Calculated properties

## MnCo2Sn (space group Fm-3m)
DFT-PBEsol results
unit cell volume (Z = 4): 205.4 Å³

## VZrS4 (space group P2/m)
HSE06+D3(BJ) results
unit cell volume (Z = 1): 114.5 Å³
volume per atom: 19.09 Å³

## GaAl4As5 (space group Imm2)
PET-OMat-S (machine-learned potential) results
unit-cell volume: 472.0 Å³
number of atoms in the cell: 20
volume per atom: 23.60 Å³

## Zr3CsTe2 (space group P4/nmm)
r²SCAN+rVV10 results
volume of the conventional unit cell (12 atoms): 461.9 Å³

## Sn2Ru (space group I4/mcm)
r²SCAN-L results
conventional cell volume (12 atoms): 238.8 Å³

## Si6CSn5 (space group C2)
HISS+SOC results
cell volume (24 atoms): 548.5 Å³

## trigonal selenium
rVV10 results
remark: doubtful: it relaxed to a cell whose proportions differ from the given one's by over 8%
unit-cell volume (3 atoms): 80.29 Å³

## InVNbC (space group P-3m1)
DFT-PBEsol results
unit cell volume: 114.4 Å³
number of atoms in the cell: 8